First-principles data

* SrZn2AsN in Cmcm: DFT (r2SCAN) V_zz(N) 5.74 ×10²¹ V/m², (V_xx − V_yy)/V_zz at the N site 0.27, N quadrupolar coupling magnitude 2.84 MHz, maximum nitrogen nuclear quadrupole resonance (NQR) frequency 2.32 MHz
* Sr2MgGe2O7 in P-421m, #113: DFT (r2SCAN) high-frequency dielectric constant ε_∞ 2.91, lattice contribution to the static dielectric constant 5.87, n 1.70, birefringence 0.027, normal-incidence reflectivity from ε_∞ 0.068, electronic polarizability α_e 16.5 Å³ per formula unit
* CsGaCdBr6 in P312, #149: mBEEF m_e* 0.79 m_0
* TaMoPt4 in Pmmm: hybrid DFT (HSE06) lowest optical-branch frequency at the BZ center (negative for an imaginary mode) 77.22 1/cm
* CoRhF6 in P-1, #2: r²SCAN+U elastic stiffness C11 67.1 GPa, elastic stiffness C12 7.0 GPa, elastic stiffness C13 34.5 GPa, elastic stiffness C22 63.3 GPa, elastic stiffness C23 35.5 GPa, elastic stiffness C33 91.8 GPa
* RbAuI3 in C2/m: r²SCAN+rVV10 V_zz(Rb) -0.90 ×10²¹ V/m², (V_xx − V_yy)/V_zz at the Rb site 0.28, Rb quadrupolar coupling magnitude 2.92 MHz, maximum rubidium nuclear quadrupole resonance (NQR) frequency 1.48 MHz
* Sr2Eu2Te3 in R-3m, #166: r²SCAN+rVV10 (remark: the magnetic order is undecided) maximum local magnetic moment 7.08 μ_B, net magnetization 0.00 T, absolute value of the spin polarization at E_F 0.00 %, min(E_non-FM) − E_FM 0.0 meV per magnetic atom
* TiOsFeAl in F-43m, #216, (001) plane strained biaxially by +3.6%, remaining dimensions unchanged: PBEsol+DMFT largest paramagnetic-state d-shell local moment at long times 0.826 μ_B, largest instantaneous d-shell magnetic moment 1.919 μ_B, quasiparticle mass enhancement 1/Z 1.663
* spinel Sn3N4, N self-interstitial, in equilibrium with the competing phases the host would decompose into: r²SCAN with HSE06 band edges (remark: further charges may be stable) defect formation energy at mid-gap 2.83 eV
* Ti10PtSb5 in I422, #97: DFT (r2SCAN) (ρλ)_max (worst transport axis) 54.7 ×10⁻¹⁶ Ω m²
* Sr2Cu2In in Cmmm, #65: DFT (r2SCAN) density of states at the Fermi level 0.62 per eV per atom
* K2Pd(IO3)6 in R-3, #148: DFT (r2SCAN) V_zz(K) 1.59 ×10²¹ V/m², (V_xx − V_yy)/V_zz at the K site 0.00, K quadrupolar coupling magnitude 2.32 MHz, maximum potassium nuclear quadrupole resonance (NQR) frequency 1.16 MHz, V_zz(I) -55.7 ×10²¹ V/m², (V_xx − V_yy)/V_zz at the I site 0.32